Calculated properties

We ran r²SCAN with HSE06 band edges on interstitial N in LiSi2N3 (Cmc21) and found that its trap level Et − Ev (+2/+1) is 0.92 eV, its trap depth Ec − Et (+2/+1) is 5.59 eV, its trap level Et − Ev (+1/0) is 2.68 eV, its trap depth Ec − Et (+1/0) is 3.83 eV, its trap level Et − Ev (0/-1) is 2.85 eV and its trap depth Ec − Et (0/-1) is 3.65 eV. We ran r²SCAN+rVV10 on BaFrPS4 (Pnma) and found that its calculated smallest valence-to-conduction band separation at the same k-point is 2.66 eV, its bandgap calculated with spin–orbit coupling (SOC) is 2.64 eV and its calculated minimum direct band gap with spin-orbit coupling is 2.66 eV. When Fe3Sr4O10 (P-1) is calculated with r²SCAN+U, the net magnetization is 0.39 T. We ran r²SCAN on Ba3NaSbO6 (R-3c) and found that its O-site Vzz is 7.61 ×10²¹ V/m², its η of the EFG at O is 0.10, its magnitude of the O quadrupole coupling constant is 4.71 MHz and its maximum oxygen nuclear quadrupole resonance (NQR) frequency is 1.41 MHz. When InSbSe2 (R-3m) (at 300 K) is calculated with r²SCAN+rVV10, the 50% quantile of the κL-weighted phonon frequency distribution is 42 cm⁻¹ and the 90% quantile of the κL-weighted phonon frequency distribution is 106 cm⁻¹. We ran r²SCAN on Ni3Cu3Se8 (R-3m) and found that its TC is 179 K, its magnetic transition temperature (MFA) is 207 K, its Curie–Weiss θ is 207 K and its magnon band width is 267 meV. When CuYPbSe3 (Cmcm) is calculated with r²SCAN, the effective mass of electrons is 0.59 m_0. We ran r²SCAN on BiAgKF5 (C2/c) and found that its mean K Bader volume is 20.5 Å3, its mean Ag Bader volume is 24.0 Å3, its mean Bi Bader volume is 17.7 Å3 and its mean F Bader volume is 17.2 Å3. We ran r²SCAN+rVV10 on HfBa2S4(110) surface (I4/mmm) (top layer half a layer of S, then Ba2HfS2) and found that its surface energy is 0.66 J/m2. When a randomly substituted solid solution of Bi1.278Au0.722Se3 (R-3m) is calculated with r²SCAN+rVV10 (remark: The cell didn't keep the structure that is given, since its atoms moved up to 1.1 Å from their sites and its layers have bonded to each other (one Se-Se contact between them has closed from 3.48 to 2.35 Å), so its values are those of a distorted form), the average volume per atom is 27.1 Å^3/atom. We ran GGA-PBEsol on a (110) film of Ta4WRu (about 9 Å thick, with Fe for the outermost Ru) and found that its density of states N(E) averaged over approximately EF ± 0.2 eV is 0.794 states/eV per atom. When ilmenite-type VCuO3 (R-3) is calculated with r²SCAN, the Fröhlich coupling constant αh is 0.86 and the Frohlich parameter (electron) is 0.63. When SnSc3CN (P-3m1) is calculated with r²SCAN, the total spin magnetic moment with spin-orbit coupling is 0.14 μB per formula unit. We ran r²SCAN+rVV10 on Fe3Ba4Se10(010) surface (P2_1/c) (top layer Se, then half a layer of Fe, Se, Se, Ba, Ba and Fe) and found that its Se surface-atom displacement along the outward normal, referenced to the slab center is -0.12 Å. When HfTe2 (P-3m1) (external pressure of 1 GPa) is calculated with r²SCAN+D3(BJ), the a is 3.943 Å, the c-axis length is 6.618 Å, the mass density is 8.082 g/cc and the ⟨dNN⟩ is 2.870 Å. Experiment gives HfTe2 (hexagonal, P-3m1) at ambient pressure a = 3.95, c = 6.66 Å. When the 99Ru nuclear gamma resonance (NGR) spectrum of RuY3Si3 (C2/m) is calculated with r²SCAN, the Ru isomer shift δ (vs. Ru metal) is -0.29 mm/s, the Ru Mössbauer quadrupole coupling constant e²qQ is -0.30 mm/s, the Ru-site Vzz is -3.90 ×10²¹ V/m² and the η of the EFG at Ru is 0.90. When SrIn2As2 (P63/mmc) is calculated with r²SCAN+rVV10, the C33 is 97.7 GPa, the C44 is 31.0 GPa and the C66 is 35.0 GPa. When Pt3TeS3Se2 (P3m1) ((0001) plane strained biaxially by -2%) is calculated with rev-vdW-DF2, the density of states N(E) averaged over approximately EF ± 0.2 eV is 0.217 states/eV per atom, the strain energy is 8.233 meV atom⁻¹ and the ⟨σ∥⟩ (tension positive) is -3.304 GPa. We ran r²SCAN+SOC on hole-type charge carriers in In2Ca (P6_3/mmc) (remark: The undoped crystal's own electrons and holes change the coefficient by 10 μV/K or more up to 10²⁰ per cm³ at 300 K, up to 10²¹ at 600 K and up to 10²¹ at 900 K, and the second set's often at heavier doping and lower temperature too. Those values, of which some even have their sign reversed, hang on the overlap, and on giving electrons and holes the same relaxation time. r2SCAN can close a real gap. HSE06 gives these bands no gap) and found that its 900 K Seebeck coefficient when doped to 1e+18 carriers per cubic centimeter is -38 μV/K, its 900 K Seebeck coefficient when doped to 1e+19 carriers per cubic centimeter is -37 μV/K, its 900 K Seebeck coefficient when doped to 1e+20 carriers per cubic centimeter is -33 μV/K and its 900 K Seebeck coefficient when doped to 1e+21 carriers per cubic centimeter is 23 μV/K. We ran r²SCAN on BaVO3Cl (Pnma) (at 300 K) and found that its κL along a is 1.6 W/(m K), its κ_lat (b axis) is 4.5 W/(m K) and its c-axis lattice thermal conductivity is 1.1 W/(m K). We ran SevenNet-l3i5 (machine-learned potential) on Co6Nb6Ta (R-3m) ((10-10) plane strained biaxially by +1.5%) and found that its average volume per atom is 14.7 Å^3/atom. We ran rVV10 on MnGeO4 (C2/m) and found that its average volume per atom is 11.0 Å^3/atom. We ran r²SCAN+rVV10 on Zn2HgMgSe4 (I-42m) and found that its calculated bandgap energy is 1.45 eV. When 3R-MoS2 (R3m) is calculated with HSE06+SOC, the ratio of a-axis electrical conductivity to relaxation time at 900 K without doping is 0.0022 ×10¹⁸ per Ω m s and the conductivity-to-relaxation-time ratio (undoped, c direction, 900 K) is 0.0011 ×10¹⁸ per Ω m s.